Formula  Symmetry  Functional  Remark  Result
Y₂SnSb  Cmcm  r2SCAN+rVV10  -  middle principal plasma frequency normalised by the highest 0.63; solar absorptance αs (flat surface) 56 %; visible light transmittance of a film 10 nm thick 31 %; localized surface plasmon resonance quality factor −ε1/ε2 at 633 nm 0.00; R(633 nm) 42 %; variation of reflectance R with polarisation at 633 nm 6 points
Nd₅Co₂O₁₂  C2/m  r2SCAN  only rough, in a semimetal  middle principal plasma frequency normalised by the highest 0.64